DFT results

compound, symmetry, functional, result
triclinic Fe₁₁V₈O₃₀, "P-1, No. 2", r2SCAN+U, maximum atomic magnetic moment μ_max 4.01 μB; magnetisation μ_0M 0.97 T; energy of the lowest non-ferromagnetic order relative to the ferromagnetic state -27.2 meV per magnetic atom
tetragonal Cu₃AlS₄, "I-42m, No. 121", r²SCAN, atomic volume 17.9 Å3/atom
monoclinic Sr₆(O₂)₇, "P2₁/c, No. 14", r²SCAN, atomic volume 15.1 Å3/atom
CdCr2SeS3, Imm2, r2SCAN + spin-orbit coupling, orbital magnetic moment of selenium with spins along c 0.003 μB